Simulation summary

MgZn4Te5 in P3m1, phosphorus replacing tellurium (PTe) | r²SCAN+rVV10, against HSE06's band edges | acceptor ionization energy: 0.41 eV | deepest defect level measured from the nearest band edge: 0.41 eV